Computed values

r²SCAN+rVV10 predicts that BiIn2SbTe6 (Pm, No. 6) has a unit-cell volume of 326.8 Å³, a number of atoms in the cell of 10 and a volume per atom of 32.68 Å³.